Computed values

With MACE-MPA-0 (machine-learned potential), we obtain for intermetallic Co4Pt5Ni (No. 123) a volume of the conventional unit cell (Z = 1) of 135.1 Å³.
With r²SCAN+SOC, we obtain for Ga2InAlN2As2 (No. 6) a volume of the conventional unit cell of 138.2 Å³ and a number of formula units Z of 1.
With DFT (r2SCAN), we obtain for Ti3Al2O (titanium aluminum oxide) (No. 213) a volume of the conventional unit cell (Z = 4) of 326.4 Å³ and a volume per atom of 13.60 Å³.
Calculations on AgIn2BiI6 (silver indium bismuth iodide) (No. 146) with AM05 yield a volume of the conventional unit cell (hexagonal axes, Z = 3) of 1204 Å³.